Q: What does MACE-MPA-0 (machine-learned potential) give for Ti2MnIr2CuGa2 in P-4m2?
A: The unit-cell volume (8 atoms) is 112.6 Å³ and the volume per atom is 14.07 Å³.

Task: estimate the r2SCANh result for NaSrP in P-62m.
Answer: unit cell volume (Z = 3) 227.5 Å³